Calculated properties

Crystal; Symmetry; Functional; Result
Mg2Zn2Se3Te; Cm; r²SCAN+D3(BJ); "volume of the conventional unit cell 409.6 Å³; number of formula units Z 2"
Fe2Ba3Ge4O14; C2; r²SCAN+U; "volume of the conventional unit cell 666.5 Å³; number of formula units Z 2; volume per atom 14.49 Å³"
chalcopyrite CdGeP2; I-42d; MACE-MPA-0 (machine-learned potential); "volume of the conventional unit cell 371.2 Å³; number of atoms in the cell 16"
Rb3As9P2; Pbcn; r²SCAN+rVV10; volume of the conventional unit cell (Z = 4) 1786 Å³
Pd7Ni3; C2/m; EAM (force field); "volume of the conventional unit cell (20 atoms) 276.9 Å³; volume per atom 13.85 Å³"
Ba2SbVN4; P4mm; r2SCAN; "volume of the conventional unit cell 136.1 Å³; number of atoms in the cell 8"
Ta3NbAs4O4; P1; optPBE-vdW; "volume of the conventional unit cell 193.6 Å³; number of atoms in the cell 12"
V2CrKO7; P2/c; r²SCAN+U; "volume of the conventional unit cell (22 atoms) 264.0 Å³; volume per atom 12.00 Å³"
rocksalt CdS; Fm-3m; LDA; volume of the conventional unit cell (Z = 4) 153.1 Å³
Sr2CaSnS4; Pmn21; r2SCAN; volume of the conventional unit cell (Z = 2) 421.1 Å³
GaAgCoSb; Pmn21; MACE-MPA-0 (machine-learned potential); volume of the conventional unit cell (Z = 2) 142.9 Å³
WReO6; P4/mmm; SevenNet-l3i5 (machine-learned potential); "volume of the conventional unit cell 112.1 Å³; number of atoms in the cell 8"
Ni3CrS4; P-43m; r2SCAN; "volume of the conventional unit cell (Z = 1) 138.4 Å³; volume per atom 17.30 Å³"
RuY2Te; R-3m; PBEsol; "volume of the conventional unit cell (hexagonal axes) 303.0 Å³; number of atoms in the cell 12"
Mg2Tl3As3; P4mm; LDA; "volume of the conventional unit cell 181.3 Å³; number of atoms in the cell 8"
SbSiTe3; R-3; HSE06+D3; "volume of the conventional unit cell (hexagonal axes) 894.0 Å³; number of formula units Z 6; volume per atom 29.80 Å³"
Sr3BaSbAsO; I4mm; r2SCAN; volume of the conventional unit cell (14 atoms) 427.4 Å³
D022 TaAl3; I4/mmm; r2SCAN; "volume of the conventional unit cell (8 atoms) 125.1 Å³; volume per atom 15.64 Å³"
PbSnO3; Amm2; LDA; "volume of the conventional unit cell (10 atoms) 132.6 Å³; volume per atom 13.26 Å³"
GePbCSn; P-4m2; PET-OMat-S (machine-learned potential); "volume of the conventional unit cell (8 atoms) 192.9 Å³; volume per atom 24.11 Å³"
VNaSi2O6; C2/c; B3LYP; volume of the conventional unit cell (40 atoms) 438.4 Å³
Mg2Zn3O5; I-4m2; r2SCAN; volume of the conventional unit cell (20 atoms) 236.8 Å³
O1-CoO2; -; r²SCAN+D3(BJ); "volume of the conventional unit cell 28.67 Å³; number of formula units Z 1"
Ag2GaCrSe4; C2; r²SCAN+rVV10; volume of the conventional unit cell (32 atoms) 769.6 Å³
Al9Cu11; P2/m; r2SCAN; volume of the conventional unit cell (20 atoms) 270.4 Å³
Mo4Ta3Ti2; I4/mmm; r2SCAN; "volume of the conventional unit cell 299.0 Å³; number of formula units Z 2; volume per atom 16.61 Å³"
Ti2Sm2O5S2; I4/mmm; PBEsol; "volume of the conventional unit cell 328.4 Å³; number of formula units Z 2"
V2CSn; R-3m; optB86b-vdW; "volume of the conventional unit cell (hexagonal axes) 163.5 Å³; number of atoms in the cell 12"
full-Heusler AlVMn2; -; vdW-DF-cx; volume of the conventional unit cell (16 atoms) 190.6 Å³
Nb2SnBaO8; C2/m; HSE06; volume of the conventional unit cell (24 atoms) 424.3 Å³
Re6Sr4O19; I23; r2SCAN; volume of the conventional unit cell (Z = 2) 784.2 Å³
PdBa2O2Br2; I4/mmm; PBE; "volume of the conventional unit cell 333.6 Å³; number of atoms in the cell 14"